Calculations on ThCr2Si2-type LuIr2Si2 (I4/mmm) with CHGNet 0.3.0 (machine-learned potential) yield a cell volume V (10 atoms) of 162.9 Å³.